DFT results

low-temperature Ru2Ge3, (100) slab, terminated by a half-occupied layer of Ge over Ge and 2 Ru, from the bulk band edges
functional: HSE
surface electron affinity (EA): 3.7 eV